Simulation summary

a-HZO (Hf:Zr = 58:42) by r²SCAN+rVV10 (remark: a learned potential made the glass) => S_vib at T = 300 K 2.36 k_B per atom, zero-point vibrational energy (ZPVE) 67.9 meV atom⁻¹
amorphous In88Sn12 oxide by r²SCAN+rVV10 (remark: a learned potential made the glass) => S_vib at T = 300 K 2.68 k_B per atom, zero-point vibrational energy (ZPVE) 60.9 meV atom⁻¹
Co-Ta-B-Fe metallic glass (12 at.% Ta, 11 at.% B and 5 at.% Fe, balance Co) by DFT (r2SCAN) (remark: a learned potential made the glass) => S_vib at T = 300 K 3.43 k_B per atom, zero-point vibrational energy (ZPVE) 41.5 meV atom⁻¹
amorphous zinc aluminum indium zirconium oxide (Zn0.32Al0.25In0.25Zr0.18O1.43) by r²SCAN+rVV10 (remark: a learned potential made the glass) => S_vib at T = 300 K 2.41 k_B per atom, zero-point vibrational energy (ZPVE) 68.6 meV atom⁻¹
a-Se-Ge-Te-P (20 at.% Ge, 18 at.% Te and 10 at.% P, balance Se) by r²SCAN+rVV10 (remark: a learned potential made the glass) => S_vib at T = 300 K 4.92 k_B per atom, zero-point vibrational energy (ZPVE) 28.2 meV atom⁻¹
Fe-B-Si metallic glass (11 at.% B and 10 at.% Si, balance Fe) by DFT (r2SCAN) (remark: a learned potential made the glass) => S_vib at T = 300 K 3.10 k_B per atom, zero-point vibrational energy (ZPVE) 45.3 meV atom⁻¹
a-Hf-Si-Zr-O (cation ratio Hf:Si:Zr = 46:36:18) by r²SCAN+rVV10 (remark: a learned potential made the glass) => S_vib at T = 300 K 2.15 k_B per atom, zero-point vibrational energy (ZPVE) 80.7 meV atom⁻¹
amorphous In59Hf24Si17 oxide by r²SCAN+rVV10 (remark: a learned potential made the glass) => S_vib at T = 300 K 2.50 k_B per atom, zero-point vibrational energy (ZPVE) 69.8 meV atom⁻¹
amorphous As27Te29S27Se17 by r²SCAN+rVV10 (remark: a learned potential made the glass) => S_vib at T = 300 K 4.98 k_B per atom, zero-point vibrational energy (ZPVE) 27.7 meV atom⁻¹
Co-P-W metallic glass (12 at.% P and 8 at.% W, balance Co) by DFT (r2SCAN) (remark: a learned potential made the glass; some cells are partly ordered) => S_vib at T = 300 K 3.51 k_B per atom, zero-point vibrational energy (ZPVE) 38.1 meV atom⁻¹
a-SiN1.083 (ρ = 2.982 g/cm³) by r²SCAN+rVV10 (remark: a learned potential made the glass) => S_vib at T = 300 K 1.29 k_B per atom, zero-point vibrational energy (ZPVE) 105 meV atom⁻¹
Mo-Ta-Ni metallic glass (29 at.% Ta and 12 at.% Ni, balance Mo) by DFT (r2SCAN) (remark: a learned potential made the glass; some cells are partly ordered) => S_vib at T = 300 K 4.26 k_B per atom, zero-point vibrational energy (ZPVE) 28.9 meV atom⁻¹
Fe-B-Co-P metallic glass (5 at.% B, 5 at.% Co and 5 at.% P, balance Fe) by DFT (r2SCAN) (remark: a learned potential made the glass; some cells are partly ordered) => S_vib at T = 300 K 3.44 k_B per atom, zero-point vibrational energy (ZPVE) 39.8 meV atom⁻¹
a-GeSbTe2 by r²SCAN+rVV10 (remark: a learned potential made the glass) => S_vib at T = 300 K 5.75 k_B per atom, zero-point vibrational energy (ZPVE) 19.0 meV atom⁻¹
amorphous aluminum yttrium silicon boron oxide (Al0.54Y0.24Si0.17B0.05O1.585) by r²SCAN+rVV10 (remark: a learned potential made the glass) => S_vib at T = 300 K 1.83 k_B per atom, zero-point vibrational energy (ZPVE) 88.5 meV atom⁻¹
Fe-B-Si metallic glass (11.2 at.% B and 8.6 at.% Si, balance Fe) by DFT (r2SCAN) (remark: a learned potential made the glass) => S_vib at T = 300 K 3.16 k_B per atom, zero-point vibrational energy (ZPVE) 46.1 meV atom⁻¹
amorphous Ta76Si24 oxide by r²SCAN+rVV10 (remark: a learned potential made the glass) => S_vib at T = 300 K 2.29 k_B per atom, zero-point vibrational energy (ZPVE) 78.8 meV atom⁻¹
amorphous Zr68Nb22B10 by DFT (r2SCAN) (remark: a learned potential made the glass) => S_vib at T = 300 K 4.31 k_B per atom, zero-point vibrational energy (ZPVE) 30.8 meV atom⁻¹
Fe-B-Co metallic glass (14 at.% B and 10 at.% Co, balance Fe) by DFT (r2SCAN) (remark: a learned potential made the glass; some cells are partly ordered) => S_vib at T = 300 K 3.21 k_B per atom, zero-point vibrational energy (ZPVE) 44.6 meV atom⁻¹
amorphous hafnium lutetium oxide (Hf0.53Lu0.47O1.765) by r²SCAN+rVV10 (remark: a learned potential made the glass) => S_vib at T = 300 K 2.65 k_B per atom, zero-point vibrational energy (ZPVE) 62.8 meV atom⁻¹
Zr-Ti-Si metallic glass (33 at.% Ti and 11 at.% Si, balance Zr) by DFT (r2SCAN) (remark: a learned potential made the glass) => S_vib at T = 300 K 4.14 k_B per atom, zero-point vibrational energy (ZPVE) 31.0 meV atom⁻¹
amorphous Ti-doped SiO2 (8 cation % Ti) by r²SCAN+rVV10 (remark: a learned potential made the glass) => S_vib at T = 300 K 1.71 k_B per atom, zero-point vibrational energy (ZPVE) 103 meV atom⁻¹
Co-P-B metallic glass (18 at.% P and 5 at.% B, balance Co) by DFT (r2SCAN) (remark: a learned potential made the glass) => S_vib at T = 300 K 3.24 k_B per atom, zero-point vibrational energy (ZPVE) 43.5 meV atom⁻¹
a-SiLaON (26.3 at.% Si, 15.4 at.% La, 23.3 at.% O and 35 at.% N) by r²SCAN+rVV10 (remark: a learned potential made the glass) => S_vib at T = 300 K 2.00 k_B per atom, zero-point vibrational energy (ZPVE) 88.8 meV atom⁻¹